Computed values

According to r²SCAN+U, Y3NiO6 [P21/c] has a calculated least direct gap of 1.07 eV. At the HSE level, Li2CN2 (lithium cyanamide) [I4/mmm] shows a calculated least direct gap of 4.88 eV.